Calculated properties

When Th(SO₄)(TeO₃) (#14) is calculated with r2SCAN, the energy above hull (E_hull) is 0.0 meV/atom, the cohesive energy (E_coh) is 5.33 eV per atom, the mass per unit volume is 5.72 g cm⁻³ and the heat of formation with spin-orbit effects included is -2.223 eV per atom. When Ti₄MoGa₃ (#139) is calculated with r2SCAN, the Fermi-level DOS projected onto Ti 3d orbitals (per eV per Ti atom) is 1.00, the Fermi-level DOS projected onto Mo 4d orbitals (per eV per Mo atom) is 0.18, the Fermi-level DOS projected onto Ga 4s orbitals (per eV per Ga atom) is 0.006 and the Fermi-level DOS projected onto Ga 4p orbitals (per eV per Ga atom) is 0.099. We ran r2SCAN on LaPt₂Al₃ (#12) and found that its real part of the relative permittivity at 633 nm is -6.7 and its imaginary part of the dielectric function at 633 nm is 12. When C₅H₉O₄PS (#33) is calculated with r²SCAN+rVV10, the effective mass of electrons is 3.20 m_0. We ran HSE06 on Ga₂CrSbO₈ (#65) and found that its calculated smallest valence-to-conduction band separation at the same k-point is 1.72 eV and its calculated E_gap with SO coupling is 1.39 eV. We ran r²SCAN+rVV10 on C₁₈H₈N₄Se₂Te₂ (#2) and found that its elastic stiffness C44 is 11.5 GPa, its elastic stiffness C55 is 9.8 GPa, its elastic stiffness C66 is 5.7 GPa, its elastic stiffness C14 is 1.1 GPa, its elastic stiffness C15 is 1.5 GPa and its elastic stiffness C16 is 0.2 GPa. When a v_La⁰ center in La₂Ni₄AlP₃ (#115) (30-atom cell) is calculated with r2SCAN, the mean radial shift ⟨Δr⟩ of the defect's first neighbours (negative if inward) is -0.051 Å and the maximum host-atom displacement is 0.201 Å. We ran r²SCAN+rVV10 on CsSn₅Cl₁₁ (#12) and found that its energy above hull (E_hull) is 66 meV/atom, its cohesive energy (E_coh) is 3.22 eV per atom, its mass per unit volume is 3.69 g cm⁻³ and its heat of formation with spin-orbit effects included is -1.298 eV per atom. We ran PBEsol on AgHgPTe₄ (#7) and found that its lowest ω_opt(Γ) (< 0 if imaginary) is 23.57 cm^-1. When RaMg(CO₃)₂ (#166) is calculated with r2SCAN, the EFG Vzz (Ra) is 13.8 ×10²¹ V/m², the ηQ(Ra) is 0.00, the EFG Vzz (Mg) is 0.29 ×10²¹ V/m², the ηQ(Mg) is 0.00, the size of the Mg NMR quadrupolar coupling CQ is 1.40 MHz and the highest nuclear quadrupole resonance frequency of magnesium is 0.420 MHz. When a two-dimensional crystal of Sn₂Se₃ (#166) (3 layers) is calculated with r²SCAN+D3(BJ) (remark: doubtful), the cleavage energy Ecl is 0.35 J/m^2. When Tm on Ba's site in BaSnSi3O9 (P-6c2) (in the growth that favours it most) is calculated with r²SCAN with HSE06 band edges, the energy of formation for net charge +1 with the electron chemical potential at the VBM is -1.15 eV and the energy of formation for net charge -1 with the electron chemical potential at the VBM is 7.56 eV. When Y₆Rh₂S (#14) is calculated with r2SCAN, the DOS at the Fermi level is 0.91 per eV per atom. We ran r²SCAN+U on NiTa2O6 (P42/mnm) and found that its elastic shear modulus is 95.4 GPa, its Young's modulus is 248 GPa, its Poisson ratio (ν) is 0.30, its mass per unit volume is 8.41 g cm⁻³, its hydrostatic bulk modulus is 208 GPa and its universal anisotropy is 1.3. We ran r2SCAN on Al5Si3 (Imma) and found that its plasma energy along the a direction is 6.76 eV, its plasma frequency along the b axis is 7.41 eV and its plasma frequency along the c axis is 0.46 eV. We ran r²SCAN+rVV10 on La₄AsPTe₂ (#10) and found that its Fermi-level DOS projected onto Te 5p orbitals (per eV per Te atom) is 0.074.